r2SCAN gives AgInF<sub>4</sub> (P2<sub>1</sub>/c) a unit cell volume (Z = 2) of 175.8 Å³.
PBEsol predicts that CuAlTe<sub>2</sub> (I-42d) has a unit cell volume (16 atoms) of 430.5 Å³.
PBEsol gives MoGe (P-6m2) a unit cell volume of 31.10 Å³ and a number of formula units Z of 1.
r²SCAN+U+rVV10 predicts that cubic Cu3Fe4NdO12 (Im-3, cubic) has a unit cell volume (40 atoms) of 402.4 Å³.